{"compound": "CaPdF5", "space_group": "C2/c", "method": "HSE06", "calculated band gap [eV]": 2.8}
{"compound": "TlMnF4·H2O", "space_group": "C2/c", "method": "HSE06", "calculated band gap [eV]": 3.5}
{"compound": "C13H10N2O8", "space_group": "P-1", "method": "HSE06", "calculated band gap [eV]": 3.9}
{"compound": "Ba3Hf2O7", "space_group": "I4/mmm", "system": "+1.5% biaxial strain in the (100) plane, other dimensions held", "method": "evGW0@r2SCAN", "calculated band gap [eV]": 5.0}
{"compound": "K2NaInI4", "space_group": "P2/m", "method": "r2SCAN+rVV10", "calculated band gap [eV]": 3.0}
{"compound": "Na3ReBr2Cl6", "space_group": "C2/m", "method": "HSE06", "calculated band gap [eV]": 0.7}
{"compound": "LaFeF6", "space_group": "Fm-3m", "system": "-0.8% biaxial strain in the (110) plane", "method": "PBEsol+U", "calculated band gap [eV]": 4.1}
{"compound": "Na8Sb2Se", "space_group": "Immm", "method": "HSE06", "calculated band gap [eV]": 0.9}
{"compound": "MgSn3", "space_group": "Pm-3m", "method": "vdW-DF3-opt2", "calculated band gap [eV]": 0.0}
{"compound": "Pb2Y2O7", "space_group": "Fd-3m", "method": "HSE06", "calculated band gap [eV]": 2.3}
{"compound": "NbRuGe", "space_group": "P-6m2", "method": "HSE06", "calculated band gap [eV]": 0.0}
{"compound": "Mg12SeS22", "space_group": "P3", "method": "HSE06", "calculated band gap [eV]": 3.5}
{"compound": "LaTlSTe", "space_group": "R3m", "method": "HSE06", "calculated band gap [eV]": 2.2}
{"compound": "zinc-blende GaN", "space_group": "F-43m", "system": "+2.4% biaxial strain in the (110) plane, other dimensions held", "method": "LDA", "calculated band gap [eV]": 1.6, "measured": "unstrained GaN (zincblende, F-43m): band gap 3.3 eV (0 K, direct)"}
{"compound": "BeNbOsGa", "space_group": "F-43m", "method": "r²SCAN", "calculated band gap [eV]": 0.4}
{"compound": "IrPt2Cu", "space_group": "Cmmm", "method": "r²SCAN", "calculated band gap [eV]": 0.0}